First-principles data

At the HSE06 with spin–orbit coupling level, hole carriers in tetragonal CuGa2AsTe2 (space group I-4m2, tetragonal) shows a thermopower S with 1e+18 carriers/cm³ at 900 K of 482 uV/K, a thermopower S with 1e+19 carriers/cm³ at 900 K of 397 uV/K, a thermopower S with 1e+20 carriers/cm³ at 900 K of 220 uV/K and a thermopower S with 1e+21 carriers/cm³ at 900 K of 97 uV/K.
According to HSE06 with spin–orbit coupling, electrons in ScAlCO (space group R-3m) has a thermopower S with 1e+18 carriers/cm³ at 300 K of -560 uV/K, a thermopower S with 1e+19 carriers/cm³ at 300 K of -363 uV/K, a thermopower S with 1e+20 carriers/cm³ at 300 K of -179 uV/K and a thermopower S with 1e+21 carriers/cm³ at 300 K of -39 uV/K.
At the HSE06@PBE level, rhombohedral thallium arsenic selenide (Tl3AsSe3) (space group R3m, rhombohedral) shows a calculated lowest direct bandgap of 0.745 eV. As measured, it has a band gap of 1.3 eV.
According to r²SCAN, D019 WCo3 (at 600 K) has a size of cubic forces relative to harmonic forces in per cent for classical thermal motion of 17, a 100 × τ_4ph⁻¹/τ_total⁻¹ for heat-carrying modes of 9 and a Wigner coherence term as a percentage of total κL of 2.
According to r²SCAN, monoclinic Pd5Pb3 (space group C2/c, monoclinic) has a calculated electronic band gap Eg with SOC included of 0.00 eV.
At the r²SCAN level, hexagonal Mg2RhSi3 (space group P63/mmc, hexagonal) shows a reflectance at 450 nm of 61 %, a reflectance at 550 nm of 61 %, a reflectance at 633 nm of 55 % and a reflectance at 650 nm of 55 %.
According to r2SCAN+rVV10, a film of Mo2C(010) [Pbcn] on Cs2PtC2(11-20) [P-3m1] (remark: this method failed a lab check: work of separation) has a work of interfacial separation of 1.29 J/m2.
According to r2SCAN+rVV10, orthorhombic CsRb2IrCl6 (space group Pmmn, orthorhombic) has an average partial charge on cesium by Bader partitioning of 0.88 e, an average partial charge on rubidium by Bader partitioning of 0.87 e, an average partial charge on iridium by Bader partitioning of 1.06 e and an average partial charge on chlorine by Bader partitioning of -0.61 e.